DFT results

Formula & Symmetry & Method & Remark & Result \\
\hline
CuZn7Al7GeP8S8 & Cm & DFT-HSE06 & - & net magnetic moment 0.00 μB per formula unit \\
ErPdPt2 & P4/mmm & DFT-r2SCAN & 4f moments left out & magnetic moment 0.00 μB per formula unit \\
nickel tantalate (NiTa2O6) & P4_2/mnm & r2SCAN+D3 & in its own antiferromagnetic order & net moment per formula unit 0.00 μB \\
K4Ni6AuSi2 & R-3m & DFT-PBE & - & net magnetic moment 0.00 μB/formula unit \\